1. Rh9Hf3Y3Si2 (space group P-62m): DFT (r2SCAN) conventional cell volume (Z = 1) 290.7 Å³
2. Pb3S2Te (space group C2/c): DFT (r2SCAN) conventional cell volume 705.6 Å³, number of formula units Z 4, volume per atom 29.40 Å³
3. AgBeAlTe3 (space group Cm): r2SCAN+rVV10 conventional cell volume (12 atoms) 328.8 Å³
4. P2O5 (space group I213): DFT (r2SCAN) conventional cell volume (Z = 4) 486.6 Å³, volume per atom 17.38 Å³